- IrMg4Ca [No. 51]: r²SCAN interband ε2 (3 eV) 8.9, interband ε2 (5 eV) 3.7
- Ni4NdB [No. 191]: r²SCAN interband ε2 (3 eV) 13, interband ε2 (5 eV) 6.1
- Hg5Pd2 [No. 127]: r²SCAN interband ε2 (3 eV) 10, interband ε2 (5 eV) 4.6
- InMgYSr [No. 216]: r²SCAN interband ε2 (0.5 eV) 27, interband ε2 (0.75 eV) 68, interband ε2 (1 eV) 20, interband ε2 (1.25 eV) 19, interband ε2 (1.5 eV) 21, interband ε2 (2 eV) 18
- Heusler InZrAu2: r²SCAN interband ε2 (0.5 eV) 12, interband ε2 (0.75 eV) 12, interband ε2 (1 eV) 15, interband ε2 (1.25 eV) 22, interband ε2 (1.5 eV) 34, interband ε2 (2 eV) 26
- Zr3AuAl3 [Cmcm]: r²SCAN interband ε2 (3 eV) 11, interband ε2 (5 eV) 9.1
- AuAgCs2Cl6 [No. 225]: r2SCAN+rVV10 interband ε2 (3 eV) 0.47, interband ε2 (5 eV) 1.8
- AlAgMg [No. 74]: r²SCAN interband ε2 (0.5 eV) 40, interband ε2 (0.75 eV) 68, interband ε2 (1 eV) 64, interband ε2 (1.25 eV) 42, interband ε2 (1.5 eV) 44, interband ε2 (2 eV) 29
- Cu2Sb3 [No. 167]: r²SCAN interband ε2 (3 eV) 8.3, interband ε2 (5 eV) 5.4
- Ti3Sc5N8 [No. 166]: r²SCAN interband ε2 (0.5 eV) 11, interband ε2 (0.75 eV) 3.1, interband ε2 (1 eV) 1.8, interband ε2 (1.25 eV) 1.3, interband ε2 (1.5 eV) 1.2, interband ε2 (2 eV) 1.2
- AlIn5La [No. 123]: r²SCAN interband ε2 (0.5 eV) 98, interband ε2 (0.75 eV) 58, interband ε2 (1 eV) 50, interband ε2 (1.25 eV) 32, interband ε2 (1.5 eV) 25, interband ε2 (2 eV) 16
- HgDy [No. 221]: r²SCAN interband ε2 (3 eV) 13, interband ε2 (5 eV) 5.9
- FePt4Au [P4/mmm]: r²SCAN interband ε2 (0.5 eV) 63, interband ε2 (0.75 eV) 57, interband ε2 (1 eV) 46, interband ε2 (1.25 eV) 38, interband ε2 (1.5 eV) 34, interband ε2 (2 eV) 23
- BiGa [No. 12]: r2SCAN+rVV10 interband ε2 (0.5 eV) 72, interband ε2 (0.75 eV) 38, interband ε2 (1 eV) 35, interband ε2 (1.25 eV) 31, interband ε2 (1.5 eV) 35, interband ε2 (2 eV) 21
- GaRhSc2 [No. 123]: r²SCAN interband ε2 (3 eV) 12, interband ε2 (5 eV) 11
- Y2GaSnGe [Pmmn]: r²SCAN interband ε2 (3 eV) 15, interband ε2 (5 eV) 9.4